DFT results

compound & symmetry & system & theory & remark & result \\
\hline
orthorhombic Ga₂CaO₄ & No. 33 & N replacing O, at (0.09, 0.13, 0.52), Wyckoff 4a & r2SCAN with HSE06 band edges & - & zero-phonon line (ZPL) for hole capture at q = -1 2.77 eV; relaxation energy E_rel (hole capture, initial charge -1) 1.22 eV; avg. phonon energy (h⁺ capture at q = -1) 49 meV; lower bound on the HR factor for hole capture at charge -1 24.7; classical barrier for nonradiative hole capture in charge state -1 0.49 eV; peak photon energy emitted if hole capture by the -1 charge state is radiative 1.55 eV \\
tetragonal WBaO₄ & - & Sm replacing Ba & r2SCAN with HSE06 band edges & further charges may be stable & zero-phonon line (ZPL) for hole capture at q = 0 4.86 eV; relaxation energy E_rel (hole capture, initial charge 0) 1.20 eV; avg. phonon energy (h⁺ capture at q = 0) 73 meV; lower bound on the HR factor for hole capture at charge 0 16.6; classical barrier for nonradiative hole capture in charge state 0 2.78 eV; peak photon energy emitted if hole capture by the 0 charge state is radiative 3.66 eV \\
Ge4SeS3 & P-1 & Ga on Ge's site, site 2i at 0.38 0.25 0.88 & DD-RSH-CAM & - & ZPL (e⁻ capture at q = 0) 1.05 eV; Franck-Condon shift d_FC for capture of an electron by a center of charge 0 0.46 eV; mean phonon energy of the q → q − 1 electron-capture transition with q = 0 27 meV; lower bound on the Huang–Rhys factor S for electron capture in charge state 0 17.3; classical barrier for nonradiative electron capture in the 0 charge state 0.19 eV; photoluminescence peak energy for radiative recombination of a conduction-band electron with the defect in charge state 0 0.59 eV \\
cubic SrBa₂SeO₆ & No. 225 & K replacing Ba & r2SCAN with HSE06 band edges & further charges may be stable & ZPL (e⁻ capture at q = 0) 3.72 eV; Franck-Condon shift d_FC for capture of an electron by a center of charge 0 1.20 eV; mean phonon energy of the q → q − 1 electron-capture transition with q = 0 62 meV; lower bound on the Huang–Rhys factor S for electron capture in charge state 0 19.5; classical barrier for nonradiative electron capture in the 0 charge state 1.32 eV; photoluminescence peak energy for radiative recombination of a conduction-band electron with the defect in charge state 0 2.52 eV \\
orthorhombic ZrSr₂O₄ & No. 55 & La replacing Sr & r2SCAN with HSE06 band edges & further charges may be stable & zero-phonon line (ZPL) for hole capture at q = 0 4.60 eV; relaxation energy E_rel (hole capture, initial charge 0) 1.01 eV; avg. phonon energy (h⁺ capture at q = 0) 57 meV; lower bound on the HR factor for hole capture at charge 0 17.7; classical barrier for nonradiative hole capture in charge state 0 3.20 eV; peak photon energy emitted if hole capture by the 0 charge state is radiative 3.59 eV \\
monoclinic Al₂K₃As₃ & No. 11 & As vacancy, on the 2e position, fractional coordinates 0.67, 0.25, 0.26 & r2SCAN+rVV10 with HSE06 band edges & - & zero-phonon line (ZPL) for hole capture at q = 0 1.54 eV; relaxation energy E_rel (hole capture, initial charge 0) 0.41 eV; avg. phonon energy (h⁺ capture at q = 0) 22 meV; lower bound on the HR factor for hole capture at charge 0 18.5; classical barrier for nonradiative hole capture in charge state 0 0.77 eV; peak photon energy emitted if hole capture by the 0 charge state is radiative 1.12 eV \\
ilmenite-type ZnSnO3 & R-3 & Zn on Sn's site & r2SCAN with HSE06 band edges & - & zero-phonon line (ZPL) for hole capture at q = -2 1.79 eV; relaxation energy E_rel (hole capture, initial charge -2) 0.41 eV; avg. phonon energy (h⁺ capture at q = -2) 44 meV; lower bound on the HR factor for hole capture at charge -2 9.4; peak photon energy emitted if hole capture by the -2 charge state is radiative 1.38 eV \\
AlWO4 & C2/m & N on O's site, site 4i at 0.39 0 0.22 & r2SCAN with HSE06 band edges & - & zero-phonon line (ZPL) for hole capture at q = -1 1.51 eV; relaxation energy E_rel (hole capture, initial charge -1) 0.88 eV; classical barrier for nonradiative hole capture in charge state -1 0.11 eV; peak photon energy emitted if hole capture by the -1 charge state is radiative 0.63 eV \\
β-Si₃N₄ & - & Ce replacing Si & HSE06 & - & zero-phonon line (ZPL) for hole capture at q = -1 3.05 eV; relaxation energy E_rel (hole capture, initial charge -1) 0.73 eV; avg. phonon energy (h⁺ capture at q = -1) 101 meV; lower bound on the HR factor for hole capture at charge -1 7.2; classical barrier for nonradiative hole capture in charge state -1 1.85 eV; peak photon energy emitted if hole capture by the -1 charge state is radiative 2.32 eV \\
monoclinic Al₂Cu₂Se₃S & No. 5 & S vacancy & r2SCAN with HSE06 band edges & - & zero-phonon line (ZPL) for hole capture at q = -1 1.84 eV; relaxation energy E_rel (hole capture, initial charge -1) 0.23 eV; avg. phonon energy (h⁺ capture at q = -1) 24 meV; lower bound on the HR factor for hole capture at charge -1 9.5; classical barrier for nonradiative hole capture in charge state -1 2.81 eV; peak photon energy emitted if hole capture by the -1 charge state is radiative 1.61 eV \\
monoclinic Al₂Cu₂Te₃S & No. 5 & Co replacing Cu & r2SCAN+rVV10 with HSE06 band edges & further charges may be stable & ZPL (e⁻ capture at q = +1) 1.45 eV; Franck-Condon shift d_FC for capture of an electron by a center of charge +1 0.17 eV; mean phonon energy of the q → q − 1 electron-capture transition with q = +1 27 meV; lower bound on the Huang–Rhys factor S for electron capture in charge state +1 6.2; classical barrier for nonradiative electron capture in the +1 charge state 2.49 eV; photoluminescence peak energy for radiative recombination of a conduction-band electron with the defect in charge state +1 1.28 eV \\
BaZn2Si2O7 & Cmcm & Zn on Ba's site & r2SCAN with HSE06 band edges & - & ZPL (e⁻ capture at q = +1) 4.23 eV; Franck-Condon shift d_FC for capture of an electron by a center of charge +1 1.32 eV; mean phonon energy of the q → q − 1 electron-capture transition with q = +1 69 meV; lower bound on the Huang–Rhys factor S for electron capture in charge state +1 19.0; classical barrier for nonradiative electron capture in the +1 charge state 1.61 eV; photoluminescence peak energy for radiative recombination of a conduction-band electron with the defect in charge state +1 2.91 eV \\